Computed values

compound; method; remark; result
cubic cesium fluoride (100) covered by cubic SnF3(100); r²SCAN+rVV10 with HSE06 band edges; -; "valence-band offset (SnF3 minus CsF) 2.28 eV; conduction-band offset (SnF3 minus CsF) -1.10 eV"
hexagonal tungsten diselenide (0001) covered by cubic potassium manganese fluoride (111); r²SCAN+rVV10 with HSE06 band edges; -; "valence-band offset (KMnF3 minus WSe2) -1.52 eV; conduction-band offset (KMnF3 minus WSe2) 2.14 eV"
rhombohedral NaHoS2(0001) covered by orthorhombic SrCaGe(100); r²SCAN+rVV10 with HSE06 band edges; 4f levels left out; "valence-band offset (SrCaGe minus NaHoS2) 2.69 eV; conduction-band offset (SrCaGe minus NaHoS2) 0.437 eV"
P-3m1 MgCl2(0001) on Fm-3m Na2Se(111); r²SCAN+rVV10 with HSE06 band edges; -; "valence-band offset (MgCl2 minus Na2Se) -4.61 eV; conduction-band offset (MgCl2 minus Na2Se) -0.555 eV"